Computed values

Crystal, Space group, Theory, Result
monoclinic AgInH2P2O8, P2_1/c, r2SCAN, elastic constant (C46) 0.8 GPa
3R-CaSi2, R-3m, r2SCAN, elastic constant (C11) 141 GPa; elastic constant (C12) 39.1 GPa; elastic constant (C13) 25.3 GPa; elastic constant (C33) 141 GPa; elastic constant (C44) 47.4 GPa; elastic constant (C14) 4.2 GPa
Pd2Al3, I4/mmm, r2SCAN, elastic constant (C11) 169 GPa; elastic constant (C12) 149 GPa; elastic constant (C13) 127 GPa; elastic constant (C33) 213 GPa; elastic constant (C44) 86.0 GPa; elastic constant (C66) 89.0 GPa
SrGa3(BO3)4, R32, r2SCAN, elastic constant (C11) 317 GPa; elastic constant (C12) 186 GPa; elastic constant (C13) 103 GPa; elastic constant (C33) 193 GPa; elastic constant (C44) 53.0 GPa; elastic constant (C14) 14.7 GPa